Task: estimate the r²SCAN+rVV10 result for SrYScTe<sub>4</sub> (space group P2/m).
Answer: Sr RMS displacement per axis at 0 K 0.046 Å, Y RMS displacement per axis at 0 K 0.043 Å, Sc RMS displacement per axis at 0 K 0.050 Å and Te RMS displacement per axis at 0 K 0.040 Å

Task: estimate the r²SCAN+U result for a chemically disordered alloy of V<sub>0.875</sub>Ti<sub>0.125</sub>O<sub>2</sub> (space group Pmma) (remark: The cell didn't keep the structure that is given, since the atoms of one kind of site moved 0.17 Å together, so its values are those of a distorted form).
Answer: E<sub>mix</sub> 3.8 meV per atom, ΔH<sub>mix</sub>/[x(1 − x)] 0.104 eV per shared site, net magnetic spin moment μ<sub>spin</sub> 0.29 μ_B/atom, crystal density 4.60 g/cm³ and V/V<sub>Vegard</sub> − 1 0.1 %

Q: What does r²SCAN give for GaTiV3Se8 (space group R3m)?
A: The μ_Ti is 0.43 μ_B and the μ_V is 1.73 μ_B.

Task: estimate the r²SCAN result for ScCoC (space group C2/m).
Answer: CIELAB lightness L* 76, color coordinate a* 0.00, b* value 2 and metric chroma C*<sub>ab</sub> 2

Task: estimate the r²SCAN+rVV10 result for GeS<sub>2</sub> (space group Ibam) (for T = 300 K).
Answer: median heat-carrier speed in the least thermally conductive direction 1.2 km s⁻¹ and median lifetime of the phonons responsible for heat conduction along the hardest heat-flow direction 6.2 ps

Task: estimate the HSE12s result for MgZrZn (space group P4/nmm) (biaxial ε<sub>∥</sub> = +2.4%, (001) plane) (remark: doubtful).
Answer: energy relative to the unstrained structure 4.251 meV per atom

Task: estimate the PET-MAD-S 1.6 (machine-learned potential) result for AgIn<sub>2</sub>PSe<sub>2</sub> (space group I-4m2).
Answer: formation energy -0.5 eV atom⁻¹

Task: estimate the GGA-PBEsol result for K2Na2SSe (space group P4mm).
Answer: Debye temperature (elastic) 257.4 K

Task: estimate the AM05 result for Cr2Ni (space group Fmmm).
Answer: frequency of the lowest Γ-point optical mode (negative values denote imaginary frequencies) 90.70 1/cm

Q: What does r²SCAN+rVV10 give for demicheleite-(Br) (BiSBr) (space group Pnma) (at 300 K)?
A: The median phonon group velocity (heat-carrying modes, κ<sub>max</sub> direction) is 1.3 km s⁻¹ and the τ<sub>median</sub> of heat carriers along the axis of largest κ is 6.7 ps.

Task: estimate the r²SCAN result for ZrCo<sub>2</sub>Zn<sub>20</sub> (space group Fd-3m).
Answer: mean Bader charge on zirconium atoms 1.42 e, mean Bader charge on cobalt atoms -0.43 e and mean Bader charge on zinc atoms -0.03 e

Task: estimate the HSE06 result for Bi<sub>2</sub>CuPtO<sub>6</sub> (space group P2<sub>1</sub>/c).
Answer: computed minimum direct energy gap 2.01 eV and computed band gap in the presence of spin-orbit coupling 1.95 eV